First-principles data

GGA-PBEsol predicts that Ti4N5 (I4/m) (remark: doubtful: two programs disagree under PBEsol) has an extinction coefficient at 589 nm of 2.030.
GGA-PBEsol predicts that Lu2BiO2 (I4/mmm) has an extinction coefficient at 589 nm of 0.252, a refractive index at 193 nm of 1.349 and an extinction coefficient at 193 nm of 1.510.